Br₈Cu₂KU (P1̄) / r2SCAN+U / energy above hull 82 meV/atom / states at Fermi level 0.40 per eV per atom / unenhanced Sommerfeld coefficient 11.4 mJ/(mol K²) / density 4.23 g/cm³ / states at Fermi level with spin-orbit coupling 0.39 per eV per atom
Sc6CoAs2 (P-62m) / DFT-r2SCAN / energy above hull 3 meV/atom / cohesive energy 4.65 eV/atom / states at Fermi level 0.54 per eV per atom / unenhanced Sommerfeld coefficient 11.52 mJ/(mol K²) / density 4.48 g/cm³
Ti2V3Al2 (C2/m) / DFT-r2SCAN / energy above hull 43 meV/atom / cohesive energy 4.63 eV/atom / states at Fermi level 0.73 per eV per atom / unenhanced Sommerfeld coefficient 12.11 mJ/(mol K²) / density 4.66 g/cm³
Ca₂YZn₉ (R3̄m) / DFT-r2SCAN / energy above hull 24 meV/atom / cohesive energy 2.10 eV/atom / states at Fermi level 0.41 per eV per atom / unenhanced Sommerfeld coefficient 11.5 mJ/(mol K²) / density 5.84 g/cm³
Hf₂LiS₄ (C2/m) / DFT-r2SCAN / energy above hull 0.0 meV/atom / cohesive energy 5.50 eV/atom / states at Fermi level 0.30 per eV per atom / unenhanced Sommerfeld coefficient 4.90 mJ/(mol K²) / density 5.81 g/cm³ / formation energy with spin-orbit coupling -1.767 eV/atom
Au₂BaGa₅ (Immm) / DFT-r2SCAN / energy above hull 52 meV/atom / cohesive energy 3.29 eV/atom / states at Fermi level 0.30 per eV per atom / unenhanced Sommerfeld coefficient 5.68 mJ/(mol K²) / density 8.77 g/cm³ / formation energy with spin-orbit coupling -0.417 eV/atom
C₄ScTa₅ (C2/m) / DFT-r2SCAN / energy above hull 103 meV/atom / cohesive energy 8.08 eV/atom / states at Fermi level 0.32 per eV per atom / unenhanced Sommerfeld coefficient 7.5 mJ/(mol K²) / density 12.66 g/cm³ / formation energy with spin-orbit coupling -0.658 eV/atom
LaSb₃ (C2/m) / r2SCAN+rVV10 / energy above hull 61 meV/atom / cohesive energy 3.88 eV/atom / states at Fermi level 0.36 per eV per atom / unenhanced Sommerfeld coefficient 3.40 mJ/(mol K²) / density 6.99 g/cm³ / formation energy with spin-orbit coupling -0.723 eV/atom
CoNiSi (Pnma) / DFT-r2SCAN / energy above hull 71 meV/atom / cohesive energy 5.04 eV/atom / states at Fermi level 0.59 per eV per atom / unenhanced Sommerfeld coefficient 4.17 mJ/(mol K²) / density 7.60 g/cm³
SrCu2In (R-3m) / DFT-r2SCAN / energy above hull 72 meV/atom / cohesive energy 3.21 eV/atom / states at Fermi level 0.49 per eV per atom / unenhanced Sommerfeld coefficient 4.64 mJ/(mol K²) / density 5.91 g/cm³
Ba3Al3Si2 (Cmcm) / DFT-r2SCAN / energy above hull 46 meV/atom / cohesive energy 3.67 eV/atom / states at Fermi level 0.32 per eV per atom / unenhanced Sommerfeld coefficient 5.92 mJ/(mol K²) / density 3.81 g/cm³
GaSiY₂ (Amm2) / DFT-r2SCAN / energy above hull 0.0 meV/atom / cohesive energy 4.80 eV/atom / states at Fermi level 0.33 per eV per atom / unenhanced Sommerfeld coefficient 3.12 mJ/(mol K²) / density 5.02 g/cm³
GaRh₂Zn₆ (C2/m) / DFT-r2SCAN / energy above hull 51 meV/atom / cohesive energy 2.83 eV/atom / states at Fermi level 0.29 per eV per atom / unenhanced Sommerfeld coefficient 6.21 mJ/(mol K²) / density 8.97 g/cm³
Ga₅Mn₂Zr (I4/mmm) / DFT-r2SCAN / energy above hull 5 meV/atom / cohesive energy 3.67 eV/atom / states at Fermi level 0.31 per eV per atom / unenhanced Sommerfeld coefficient 5.84 mJ/(mol K²) / density 7.38 g/cm³
CoMn₃ (I4/mmm) / DFT-r2SCAN / energy above hull 71 meV/atom / cohesive energy 3.70 eV/atom / states at Fermi level 0.45 per eV per atom / unenhanced Sommerfeld coefficient 4.20 mJ/(mol K²) / density 7.16 g/cm³
Ni₂Sc₂Zn (C2/c) / DFT-r2SCAN / energy above hull 23 meV/atom / cohesive energy 4.24 eV/atom / states at Fermi level 0.64 per eV per atom / unenhanced Sommerfeld coefficient 7.50 mJ/(mol K²) / density 5.77 g/cm³
MoTi₂Zn (P4/mmm) / DFT-r2SCAN / energy above hull 0.0 meV/atom / cohesive energy 4.33 eV/atom / states at Fermi level 0.92 per eV per atom / unenhanced Sommerfeld coefficient 8.72 mJ/(mol K²) / density 6.81 g/cm³
CaPd₄Sn₁₂ (Im3̄) / DFT-r2SCAN / energy above hull 55 meV/atom / cohesive energy 3.68 eV/atom / states at Fermi level 0.45 per eV per atom / unenhanced Sommerfeld coefficient 18.0 mJ/(mol K²) / density 7.42 g/cm³ / formation energy with spin-orbit coupling -0.287 eV/atom
cubic inverse perovskite OSiSr₃ / r2SCAN+rVV10 / energy above hull 12 meV/atom / cohesive energy 4.22 eV/atom / states at Fermi level 0.004 per eV per atom / unenhanced Sommerfeld coefficient 0.040 mJ/(mol K²) / density 4.04 g/cm³
AlGe₂Sc (I4/mmm) / DFT-r2SCAN / energy above hull 95 meV/atom / cohesive energy 4.23 eV/atom / states at Fermi level 0.30 per eV per atom / unenhanced Sommerfeld coefficient 2.84 mJ/(mol K²) / density 5.10 g/cm³
OsRhTe₂Th₄ (P2/m) / r2SCAN+rVV10 / energy above hull 0.0 meV/atom / cohesive energy 6.66 eV/atom / states at Fermi level 0.52 per eV per atom / unenhanced Sommerfeld coefficient 9.84 mJ/(mol K²) / density 10.61 g/cm³ / formation energy with spin-orbit coupling -1.049 eV/atom
PRh₂Sr₃ (R3̄c) / DFT-r2SCAN / energy above hull 17 meV/atom / cohesive energy 3.94 eV/atom / states at Fermi level 0.50 per eV per atom / unenhanced Sommerfeld coefficient 7.02 mJ/(mol K²) / density 5.17 g/cm³
B₂IrMo₂ (Immm) / DFT-r2SCAN / energy above hull 49 meV/atom / cohesive energy 6.58 eV/atom / states at Fermi level 0.45 per eV per atom / unenhanced Sommerfeld coefficient 5.25 mJ/(mol K²) / density 11.95 g/cm³ / formation energy with spin-orbit coupling -0.419 eV/atom
Au₃Sr₂Zn₆ (P6̄2m) / DFT-r2SCAN / energy above hull 51 meV/atom / cohesive energy 2.48 eV/atom / states at Fermi level 0.39 per eV per atom / unenhanced Sommerfeld coefficient 10.0 mJ/(mol K²) / density 8.51 g/cm³ / formation energy with spin-orbit coupling -0.429 eV/atom
As₄Co₆Zr (P6̄m2) / DFT-r2SCAN / energy above hull 61 meV/atom / cohesive energy 4.43 eV/atom / states at Fermi level 0.33 per eV per atom / unenhanced Sommerfeld coefficient 8.6 mJ/(mol K²) / density 8.65 g/cm³
Hf4NiPt (I422) / DFT-r2SCAN / energy above hull 25 meV/atom / cohesive energy 6.53 eV/atom / states at Fermi level 0.75 per eV per atom / unenhanced Sommerfeld coefficient 10.56 mJ/(mol K²) / density 14.29 g/cm³ / formation energy with spin-orbit coupling -0.573 eV/atom
La₃Mg₄Pt₄ (Immm) / DFT-r2SCAN / energy above hull 5 meV/atom / cohesive energy 4.72 eV/atom / states at Fermi level 0.54 per eV per atom / unenhanced Sommerfeld coefficient 13.9 mJ/(mol K²) / density 8.68 g/cm³ / formation energy with spin-orbit coupling -0.936 eV/atom
AlCuPtTi (F4̄3m) / DFT-r2SCAN / energy above hull 0.0 meV/atom / cohesive energy 5.23 eV/atom / states at Fermi level 0.33 per eV per atom / unenhanced Sommerfeld coefficient 3.08 mJ/(mol K²) / density 9.70 g/cm³ / formation energy with spin-orbit coupling -0.767 eV/atom
Ca₂InP₃Pt₇ (I4̄m2) / DFT-r2SCAN / energy above hull 0.0 meV/atom / cohesive energy 5.30 eV/atom / states at Fermi level 0.31 per eV per atom / unenhanced Sommerfeld coefficient 9.6 mJ/(mol K²) / density 12.31 g/cm³ / formation energy with spin-orbit coupling -0.918 eV/atom
Bi₂CuPd₉ (P4/mmm) / DFT-r2SCAN / energy above hull 18 meV/atom / cohesive energy 3.96 eV/atom / states at Fermi level 0.68 per eV per atom / unenhanced Sommerfeld coefficient 19.2 mJ/(mol K²) / density 12.3 g/cm³ / formation energy with spin-orbit coupling -0.143 eV/atom
Pt4AuP (C2/c) / DFT-r2SCAN / energy above hull 81 meV/atom / cohesive energy 5.10 eV/atom / states at Fermi level 0.42 per eV per atom / unenhanced Sommerfeld coefficient 5.94 mJ/(mol K²) / density 17.25 g/cm³ / formation energy with spin-orbit coupling -0.147 eV/atom
Au₅Sn₃Sr₂ (Ibam) / DFT-r2SCAN / energy above hull 8 meV/atom / cohesive energy 3.62 eV/atom / states at Fermi level 0.37 per eV per atom / unenhanced Sommerfeld coefficient 8.8 mJ/(mol K²) / density 10.28 g/cm³ / formation energy with spin-orbit coupling -0.572 eV/atom